Calculated properties

| formula | symmetry | method | result |
|---|---|---|---|
| Na2O | Pnma | PET-MAD-S 1.6 (machine-learned potential) | unit cell volume 155.1 Å³; number of formula units Z 4; volume per atom 12.92 Å³ |
| CsAgC2 | P4_2/mmc | MACE-MPA-0 (machine-learned potential) | unit cell volume (8 atoms) 240.2 Å³ |
| Cu3Ti-type Cu3Sn | - | PET-OMAD-S (machine-learned potential) | unit cell volume (Z = 2) 110.3 Å³; volume per atom 13.79 Å³ |
| Y6BiAs2P3 | C2/m | DFT (r2SCAN) | unit cell volume (24 atoms) 596.4 Å³ |
| rock-salt SrPo | - | PET-MAD-S 1.6 (machine-learned potential) | unit cell volume (Z = 4) 316.9 Å³; volume per atom 39.62 Å³ |
| Sc4In3N7 | R3m | hybrid DFT (HSE06) | unit cell volume (hexagonal axes, 42 atoms) 495.8 Å³ |
| NiB | Cmcm | DFT (r2SCAN) | unit cell volume (8 atoms) 63.36 Å³ |
| TaCoRh | C2/m | hybrid DFT (HSE06) | unit cell volume 163.5 Å³; number of formula units Z 4; volume per atom 13.63 Å³ |
| Ti5Se4 | I4/m | SevenNet-0 (machine-learned potential) | unit cell volume (Z = 2) 335.9 Å³ |
| ZrTi2Te6 | P-31m | DFT-LDA | unit cell volume 228.9 Å³; number of atoms in the cell 9 |
| GaAl3N2Sb2 | P3m1 | PET-OMat-S (machine-learned potential) | unit cell volume 146.6 Å³; number of formula units Z 1 |
| NaCu2O2 | C2/m | r2SCAN+U | unit cell volume (20 atoms) 234.8 Å³ |
| Zn2Al2O5 | Ima2 | DFT (r2SCAN) | unit cell volume (36 atoms) 352.6 Å³ |
| L21 Ru2TiGe | - | DFT (r2SCAN) | unit cell volume 220.3 Å³; number of formula units Z 4 |
| Ba2ZrPbO6 | P4/mmm | DFT (PBE) | unit cell volume 160.2 Å³; number of atoms in the cell 10 |
| Pt2CoRuSi4 | Pm | DFT (PBE) | unit cell volume 112.3 Å³; number of atoms in the cell 8 |